Computed values

With PBE+D3(BJ), we obtain for Ga8Te2Se5S in P3m1 a cell volume of 409.0 Å³, a number of atoms in the cell of 16 and a volume per atom of 25.56 Å³.
With PBEsol, we obtain for KI in Fm-3m a cell volume of 345.1 Å³ and a number of atoms in the cell of 8.
With r²SCAN, we obtain for Sc4HfAl2 in R-3m a cell volume (hexagonal axes, 21 atoms) of 450.4 Å³.
Calculations on K2Y2S3O in Pm with PBE yield a cell volume of 195.1 Å³ and a number of atoms in the cell of 8.